DFT results

r2SCAN+U run on V3MgO6 in #1 finished: unit cell volume = 100.0 Å³, number of formula units Z = 1
PBE+D3(BJ) run on 2H-LaBr2 in P63/mmc finished: volume of the conventional unit cell = 196.9 Å³, number of atoms in the cell = 6, volume per atom = 32.82 Å³
r2SCAN run on SmPd5Au4 in Cmmm finished: unit cell volume (20 atoms) = 342.2 Å³, volume per atom = 17.11 Å³
PET-OMAD-S (machine-learned potential) run on Cd4SSe2Te in #25 finished: unit-cell volume = 229.3 Å³, number of formula units Z = 1
PBE run on CoRuSi2Ge2 in R-3m finished: unit-cell volume (hexagonal axes) = 272.2 Å³, number of atoms in the cell = 18, volume per atom = 15.12 Å³
r2SCAN+rVV10 run on UTlCsTe3 in #11 finished: volume of the unit cell = 479.8 Å³, number of atoms in the cell = 12
rVV10 run on BAs in #194 finished: volume of the conventional unit cell = 75.46 Å³, number of atoms in the cell = 4, volume per atom = 18.87 Å³
PET-OMat-S (machine-learned potential) run on SnCdCu2S2Se2 in #42 finished: unit cell volume (Z = 4) = 750.6 Å³, volume per atom = 23.46 Å³
PBEsol run on K2NiF4-type ZrBa2O4 finished: volume of the conventional unit cell = 231.8 Å³, number of atoms in the cell = 14
LDA run on Si2GeO6 in #5 finished: conventional cell volume = 211.7 Å³, number of formula units Z = 2
revPBE+D3 run on Na2O in #194 (remark: doubtful: it relaxed to a cell whose proportions differ from the given one's by over 8%) finished: volume of the unit cell (Z = 2) = 78.42 Å³, volume per atom = 13.07 Å³
optB86b-vdW run on HfTeSe in #156 finished: conventional cell volume (3 atoms) = 82.23 Å³
PBEsol run on BaSr3Mg2As3P in Cm finished: volume of the unit cell (20 atoms) = 569.6 Å³, volume per atom = 28.48 Å³
LDA run on tetragonal InAgSe2 finished: conventional cell volume = 426.8 Å³, number of formula units Z = 4, volume per atom = 26.68 Å³
SevenNet-l3i5 (machine-learned potential) run on Cd4MgO5 in #87 finished: conventional cell volume = 258.6 Å³, number of formula units Z = 2, volume per atom = 12.93 Å³
PET-MAD-S 1.6 (machine-learned potential) run on W2Nb2CN3 in #65 finished: unit cell volume (Z = 2) = 170.9 Å³